Calculated properties

Al6Ca5O14 (Cmc2_1) | DFT-r2SCAN | magnetic moment: 0.00 μB/atom
Nb4W3 (Cm) | DFT-r2SCAN | interband ε2 (3 eV): 21 | interband ε2 (5 eV): 26
FO2Ta (Imma) | DFT-r2SCAN (remark: has imaginary modes) | electronic permittivity: 3.93 | refractive index: 1.98 | birefringence: 0.349 | reflectance below the gap: 0.108 | electronic polarisability: 7.15 Å³ per formula unit | highest polar longitudinal frequency: 1081 cm-1
Ba2BeN2 (I4/mmm) | DFT-r2SCAN | hole mass (in the ab plane): 0.72 m_e | hole mass (along c): 1.9 m_e
Ag2HgS2Se2Si (P1) | r2SCANh | magnetic moment: 0.00 μB/atom
Ce3Hf2P6Zr (C2/m) | DFT-r2SCAN | electrons per atom (filled shells, Ce 5d): 2.2 | electrons per atom (filled shells, Ce 4f): 1.1 | band centre from the Fermi level (filled shells, Ce 4f): -0.46 eV | electrons per atom (filled shells, Hf 5d): 2.9 | electrons per atom (filled shells, Zr 4d): 2.9 | electrons per atom (filled shells, P 3p): 3.7
BePbHgSe3 (Cm), on the lattice of BeCdHgSe3 | DFT-HSE06 | calculated smallest direct gap: 2.247 eV
AsLa2Te (R-3m) | r2SCAN+rVV10 | quadrupole coupling size (As): 7.22 MHz | highest NQR line (As): 3.61 MHz | field gradient Vzz (Te): 0.51 ×10²¹ V/m² | field gradient's asymmetry (Te): 0.00
Au3Bi4Pd (Pmm2) | DFT-r2SCAN | interband ε2 (0.5 eV): 89 | interband ε2 (0.75 eV): 51 | interband ε2 (1 eV): 36 | interband ε2 (1.25 eV): 31 | interband ε2 (1.5 eV): 31 | interband ε2 (2 eV): 21
Cu2NdO4Y (P-3m1) | DFT-r2SCAN | electrons per atom (filled shells, Nd 5d): 1.3 | band centre from the valence band top (filled shells, Nd 5d): -3.55 eV | electrons per atom (filled shells, Y 4d): 1.2 | band centre from the valence band top (filled shells, Y 4d): -3.54 eV | electrons per atom (filled shells, Cu 3d): 9.6 | band centre from the valence band top (filled shells, Cu 3d): -0.97 eV
Cu2Cd0.5Mn0.5SnS4 (I-42m), statistically disordered mixed crystal | DFT-r2SCAN | mixing energy: 1.2 meV/atom | interaction parameter: 0.038 eV per shared site | net spin moment: 0.00 μB/atom | density: 4.58 g/cm³ | volume above Vegard's law: 0.0 %
FeMgO14P4V (P1) | r2SCAN+U | formation energy: -2.46 eV/atom
GaInO4Zn (P2/m), magnesium–tungsten complex (Mg_Zn–W_In), an ordered alloy | PBE0 (remark: Mg_Zn–W_In(+3) may not be converged; W_In(+3) may not be converged) | binding energy (positive if they attract) (Mg_Zn(0) + W_In(+3) → Mg_Zn–W_In(+3)): 0.04 eV
ludlamite (Fe3(PO4)2·4H2O) | r2SCAN+U | electrons per atom (filled shells, Fe 3d): 6.2 | band centre from the valence band top (filled shells, Fe 3d): -3.15 eV | electrons per atom (filled shells, H 1s): 0.4 | band centre from the valence band top (filled shells, H 1s): -8.82 eV | electrons per atom (filled shells, P 3p): 1.0 | band centre from the valence band top (filled shells, P 3p): -6.57 eV
AsAuPd4 (C2/m) | DFT-r2SCAN | interband ε2 (0.5 eV): 75 | interband ε2 (0.75 eV): 62 | interband ε2 (1 eV): 47 | interband ε2 (1.25 eV): 37 | interband ε2 (1.5 eV): 30 | interband ε2 (2 eV): 20
LuNO2Ti (Imma) | TASK | median energy of the optical transitions: 5.652 eV
HfTi2AlN (Cmcm) | DFT-r2SCAN | permittivity at 633 nm (ε1): 6.0 | permittivity at 633 nm (ε2): 18
double perovskite Ba2ScTaO6 (Fm-3m), N on O's site | r2SCAN with HSE06 band edges | zero phonon line (electron capture at charge 0): 2.82 eV
Ge3O9Sb2 (P6_3/m), oxygen self-interstitial | r2SCAN+rVV10 with HSE06 band edges (remark: further charges may be stable) | transition level above valence band (-1/-2): 1.82 eV | transition level below conduction band (-1/-2): 2.65 eV
Hf2ZrGaC (Cmcm) | DFT-r2SCAN | volume: 17.2 Å³/atom
Cd3Zn2SeSTe3 (Cm) | TM | calculated band gap: 0.77 eV
Fe5Co6Si (Immm), neutral Co vacancy (14-fold site), 24-atom cell | DFT-r2SCAN | density of states within about 0.4 eV of the Fermi level: 0.311 states/eV per atom | spin polarisation near the Fermi level: -4.75 % | net spin moment of the cell: 48.34 μB | largest spin moment on one atom: 3.170 μB
zinc-blende AsGa, interstitial iron diffusion, charge state +1, unpaired electrons: 3 | RPA+ on HSE06's orbitals (remark: The search reached its limit of time before it had tried every likely hop, so a lower path is likelier than usual) | migration barrier (in all three dimensions): 0.45 eV
KC2O4N5·2H2O (P1) | r2SCAN+rVV10 | energy above hull: 482 meV/atom | cohesive energy: 4.24 eV/atom | density: 1.96 g/cm³